{"formula": "Ag1 As1 Se2", "sg": "#166", "xc": "LDA", "volume of the conventional unit cell (hexagonal axes, Z = 3) [Å³]": 243.0}
{"formula": "germanium disulfide", "sg": "#137", "xc": "r2SCAN+D3(BJ)", "conventional cell volume (6 atoms) [Å³]": 132.5}
{"formula": "calcium iodide", "sg": "#58", "xc": "r2SCAN+rVV10", "conventional cell volume (Z = 2) [Å³]": 242.8}
{"formula": "Cu6 Ge1 Rb2 Sn1", "sg": "#160", "xc": "PBEsol", "volume of the conventional unit cell (hexagonal axes) [Å³]": 635.2, "number of formula units Z": 3}
{"formula": "Fe2P-type barium chloride", "xc": "r2SCAN+rVV10", "unit cell volume (9 atoms) [Å³]": 259.0, "volume per atom [Å³]": 28.78}
{"formula": "Pt5 W1", "sg": "#123", "xc": "PBEsol", "volume of the unit cell (6 atoms) [Å³]": 90.43, "volume per atom [Å³]": 15.07}
{"formula": "tantalum digermanide", "sg": "#69", "xc": "r2SCAN", "conventional cell volume (Z = 4) [Å³]": 193.1, "volume per atom [Å³]": 16.09}
{"formula": "Ba3 Zn4", "sg": "#63", "xc": "r2SCAN", "volume of the conventional unit cell [Å³]": 866.0, "number of formula units Z": 4}